First-principles data

Calculations on NbCo2Ag [P4/mmm] (P4/mmm order with 33% unlike pairs) with r²SCAN yield a R(589 nm) of 61.06 %, an index of refraction n for 589 nm light of 3.349, an extinction coefficient at 589 nm of 3.935, an index of refraction n for 193 nm light of 1.328 and an extinction coefficient at 193 nm of 2.247.